Simulation summary

HSE predicts that the AlInBa2Se5 (130) surface (Cmc2_1, No. 36) (terminated by 2 Se, with 2 Se beneath, from the bulk band edges) has a surface electron affinity χ of 3.87 eV.
r²SCAN+rVV10 gives K3NpPu3S8 (R-3m) an effective DOS N_v (T = 300 K) of 6.9e+19 cm^-3, a VB1–VB2 splitting in the spin channel of the VBM of 0.00 eV and an energy offset to the valence-band maximum of the other spin channel of 1.84 eV.
r²SCAN with HSE06 band edges predicts that a substitutional fluorine impurity at the oxygen site (FO) in SnTiCa2Si2O10 (P-1, No. 2) (site 2i at 0.27 0.39 0.6, in the growth that favours it most) (remark: further charges may be stable) has a formation energy in the +1 charge state with the Fermi level at the valence band maximum of -2.13 eV, a formation energy in the 0 charge state with the Fermi level at the valence band maximum of 1.77 eV and a formation energy in the -1 charge state with the Fermi level at the valence band maximum of 7.57 eV.
r²SCAN predicts that Y4CON2 (I4/mmm, No. 139) has a g(E_F) of 0.023 per eV per atom.